DFT results

According to r²SCAN and r²SCAN+rVV10, Hg2O(NO3) [P2_1/c] has an electronic permittivity of 4.38, an ionic permittivity of 5.39, a refractive index of 2.09, a birefringence of 0.416, a reflectance below the gap of 0.125 and an electronic polarisability of 13.0 Å³ per formula unit. At the r²SCAN level, KOH·H2O [P2_1/c] shows an electronic permittivity of 2.27, an ionic permittivity of 4.06, a refractive index of 1.51, a birefringence of 0.043, a reflectance below the gap of 0.041 and an electronic polarisability of 4.36 Å³ per formula unit. According to HSEsol, LaGaTe2 [P2_1/m] has an electronic permittivity of 13.74, a lowest optical vibration at Γ of 58 cm⁻¹ and a highest vibration at Γ, with the longitudinal shift of 199 cm⁻¹. At the r²SCAN and HSE06 level, Sr3CuTa2O9 [C2/m] (remark: has imaginary modes) shows an electronic permittivity of 4.12, a refractive index of 2.03, a birefringence of 0.028, a reflectance below the gap of 0.115, an electronic polarisability of 23.5 Å³ per formula unit and a highest polar longitudinal frequency of 874 cm-1. According to HSE, CdSO4 [Cmcm] has an electronic permittivity of 2.70, a refractive index of 1.64, a birefringence of 0.012, a reflectance below the gap of 0.059 and an electronic polarisability of 6.82 Å³ per formula unit. According to r²SCAN, SrZrSi3O9 [P-6c2] has an electronic permittivity of 2.83, an ionic permittivity of 5.73, a refractive index of 1.68, a birefringence of 0.022, a reflectance below the gap of 0.065 and an electronic polarisability of 17.3 Å³ per formula unit. At the r²SCAN level, BaB2Se6 [Cmce] shows an electronic permittivity of 5.66, a refractive index of 2.38, a birefringence of 0.245, a reflectance below the gap of 0.167, an electronic polarisability of 33.6 Å³ per formula unit and a highest polar longitudinal frequency of 648 cm-1. According to r²SCAN and r²SCAN+rVV10, CdInSbTe [R3m] has an electronic permittivity of 11.0, an ionic permittivity of 2.68, a refractive index of 3.31, a birefringence of 0.142, a reflectance below the gap of 0.287 and an electronic polarisability of 25.5 Å³ per formula unit. At the HSE level, Bi3AlS6 [Cmc2_1] shows an electronic permittivity of 10.1, a refractive index of 3.18, a birefringence of 0.093, a reflectance below the gap of 0.272 and an electronic polarisability of 43.7 Å³ per formula unit. At the r²SCAN and r²SCAN+rVV10 level, Cu2BeGeTe4 [I-4] shows an electronic permittivity of 14.1, an ionic permittivity of 1.18, a refractive index of 3.75, a birefringence of 0.044, a reflectance below the gap of 0.335 and an electronic polarisability of 39.2 Å³ per formula unit. According to r²SCANh, CsReO4 [I41/a] has an electronic permittivity of 2.50, a lowest optical vibration at Γ of 33 cm⁻¹ and a highest vibration at Γ, with the longitudinal shift of 1021 cm⁻¹. At the HSE level, LiCrSi2O6 [C2/c] shows an electronic permittivity of 3.11, a refractive index of 1.76, a birefringence of 0.011, a reflectance below the gap of 0.076 and an electronic polarisability of 10.1 Å³ per formula unit. According to HSE, Cu2Al2TeSe3 [C2] has an electronic permittivity of 6.73, a refractive index of 2.59, a birefringence of 0.006, a reflectance below the gap of 0.197 and an electronic polarisability of 28.8 Å³ per formula unit. According to r²SCAN, Zn3BeO4 [Pmn2_1] has an electronic permittivity of 3.83, an ionic permittivity of 4.78, a refractive index of 1.96, a birefringence of 0.021, a reflectance below the gap of 0.105 and an electronic polarisability of 9.57 Å³ per formula unit. According to HSE, NASICON-type NaHf2(AsO4)3 has an electronic permittivity of 2.80, a refractive index of 1.67, a birefringence of 0.018, a reflectance below the gap of 0.063 and an electronic polarisability of 24.9 Å³ per formula unit. According to HSE, Na3MoCl6 [P-31c] has an electronic permittivity of 2.73, a refractive index of 1.65, a birefringence of 0.022, a reflectance below the gap of 0.060 and an electronic polarisability of 21.3 Å³ per formula unit. When Na3MoCl6 (P-31c) is measured, the refractive index is 1.646 (single crystal, least principal value, grain section value). At the r²SCAN and r²SCAN+rVV10 level, BaAg2GeTeS3 [P1] shows an electronic permittivity of 6.81, an ionic permittivity of 7.47, a refractive index of 2.61, a birefringence of 0.259, a reflectance below the gap of 0.199 and an electronic polarisability of 32.0 Å³ per formula unit. According to r²SCAN, LaYCu2O2Se2 [P4mm] has an electronic permittivity of 7.13, an ionic permittivity of 12.6, a refractive index of 2.67, a birefringence of 0.216, a reflectance below the gap of 0.207 and an electronic polarisability of 22.1 Å³ per formula unit. At the HSE level, SrCaS2 [P4/nmm] shows an electronic permittivity of 4.32, a refractive index of 2.08, a birefringence of 0.002, a reflectance below the gap of 0.123 and an electronic polarisability of 12.6 Å³ per formula unit. At the r²SCAN level, Aurivillius-phase BaBi2Nb2O9 (remark: has imaginary modes) shows an electronic permittivity of 5.98, a refractive index of 2.45, a birefringence of 0.109, a reflectance below the gap of 0.176, an electronic polarisability of 28.6 Å³ per formula unit and a highest polar longitudinal frequency of 794 cm-1. At the r²SCAN and r²SCAN+rVV10 level, GeSb4S7 [P2_1/m] shows an electronic permittivity of 11.0, an ionic permittivity of 38.7, a refractive index of 3.32, a birefringence of 0.866, a reflectance below the gap of 0.288 and an electronic polarisability of 53.6 Å³ per formula unit.